Eliashberg theory (on r2SCAN's linear response, with PBEsol's spin-orbit correction) predicts that C3 Hf1 Ta2 (Immm) has a γ (r2SCAN, with SOC correction if any) of 6.21 mJ/(mol K²), a superconducting transition temperature from anisotropic Eliashberg theory in r2SCAN, including any correction for spin-orbit coupling of 5.7 K, an electron-phonon coupling constant λ of 0.68, an isotropic Eliashberg Tc of 5.6 K, a superconducting gap variation across the Fermi surface (r2SCAN, SOC-corrected where applicable) of 28 % and a clean-limit λL (r2SCAN, SOC-corrected where applicable) of 38 nm.
r2SCAN with the coupling to phonons gives Ru1 Sc3 Si3 (Pnma) a γ (r2SCAN, with SOC correction if any) of 11.96 mJ/(mol K²).
r2SCAN with the coupling to phonons gives Ga2 Mo3 Nb2 Ti1 (C2) (spin-orbit: if heavy) a γ (r2SCAN, with SOC correction if any) of 43.97 mJ/(mol K²).
Eliashberg theory (on r2SCAN's linear response, with PBEsol's spin-orbit correction) gives epsilon-TaN (P-62m) a γ (r2SCAN, with SOC correction if any) of 0.44 mJ/(mol K²), a superconducting transition temperature from anisotropic Eliashberg theory in r2SCAN, including any correction for spin-orbit coupling of 0.0 K, an electron-phonon coupling constant λ of 0.12, an isotropic Eliashberg Tc of 0.0 K, a r2SCAN λ⟨ω²⟩ with spin-orbit correction where applied of 231 meV² and an ω_log (r2SCAN, with any SOC correction) of 29.6 meV. Experiment gives it a superconducting temperature of 1.8 K (ε, hexagonal).